Task: estimate the r²SCAN+rVV10 result for GaBr (Cmcm).
Answer: cell volume (8 atoms) 211.4 Å³

Q: What does r2SCAN meta-GGA give for TaHf2N3 (#194)?
A: The volume of the conventional unit cell (12 atoms) is 134.6 Å³.

Q: What does r²SCAN+rVV10 give for calcium tetrafluoroberyllate (CaBeF4) (#88)?
A: The unit cell volume (24 atoms) is 256.1 Å³ and the volume per atom is 10.67 Å³.

Q: What does PBE+D3 give for Bi2HgSrBa (#46)?
A: The conventional cell volume (20 atoms) is 771.8 Å³.

Task: estimate the DFT (PBEsol) result for In5Zn2Zr3Hf (#6).
Answer: unit cell volume (11 atoms) 221.9 Å³

Task: estimate the r²SCANh result for SnBe2GeSb4 (#82).
Answer: unit-cell volume 425.1 Å³, number of atoms in the cell 16 and volume per atom 26.57 Å³

Task: estimate the PET-OMat-S (machine-learned potential) result for MgNbCu4 (F-43m).
Answer: volume of the unit cell (24 atoms) 335.2 Å³

Task: estimate the SevenNet-0 (machine-learned potential) result for platinum (Pt).
Answer: conventional cell volume (4 atoms) 63.00 Å³ and volume per atom 15.75 Å³

Task: estimate the r2SCAN meta-GGA result for Nb16Ba3O23 (#65).
Answer: unit cell volume 1091 Å³, number of formula units Z 2 and volume per atom 12.99 Å³

Q: What does DFT-LDA give for GaInSeTe (#187)?
A: The cell volume V (8 atoms) is 231.2 Å³ and the volume per atom is 28.91 Å³.

Q: What does DFT-LDA give for AgRbTe (#187)?
A: The unit cell volume is 95.40 Å³, the number of atoms in the cell is 3 and the volume per atom is 31.80 Å³.

Q: What does r²SCANh give for Ti7Hf15RhBiO48 (#35)?
A: The conventional cell volume (Z = 2) is 1701 Å³.

Task: estimate the DFT (PBE) result for Ag4Zr3Ge2 (#189).
Answer: cell volume 169.7 Å³ and number of atoms in the cell 9

Q: What does SevenNet-l3i5 (machine-learned potential) give for ditantalum silicide (Ta2Si) (#140)?
A: The volume of the unit cell is 195.2 Å³ and the number of formula units Z is 4.

Task: estimate the r²SCAN+rVV10 result for Sn2Rb2S3 (#199).
Answer: cell volume 983.9 Å³ and number of formula units Z 4

Task: estimate the rev-vdW-DF2 result for BaRhAl4Si2 (P4/mmm).
Answer: unit-cell volume (Z = 1) 153.7 Å³ and volume per atom 19.22 Å³

Q: What does r²SCAN+rVV10 give for TiPb3O5 (#4)?
A: The unit cell volume (18 atoms) is 310.9 Å³.

Q: What does DFT (PBE) give for Ga2NAs (#156)?
A: The cell volume (4 atoms) is 69.45 Å³.

Q: What does MS2 give for Ni3PdGe2Si2 (#6)?
A: The conventional cell volume is 105.3 Å³ and the number of atoms in the cell is 8.

Task: estimate the DFT (PBEsol) result for HfCu2P2 (#164).
Answer: unit cell volume (5 atoms) 74.88 Å³ and volume per atom 14.98 Å³

Q: What does SCAN give for Hg2Hf3C2 (#166)?
A: The unit cell volume (hexagonal axes) is 342.3 Å³ and the number of formula units Z is 3.

Task: estimate the HSE06 hybrid DFT result for Mo2Ti3 (#166).
Answer: unit cell volume (hexagonal axes) 242.6 Å³ and number of formula units Z 3

Task: estimate the r2SCAN meta-GGA result for Al2Ti6C (#123).
Answer: cell volume 138.7 Å³ and number of formula units Z 1

Task: estimate the HSE06 hybrid DFT result for R-Nb2O5 (C2/m).
Answer: conventional cell volume 194.7 Å³ and number of formula units Z 2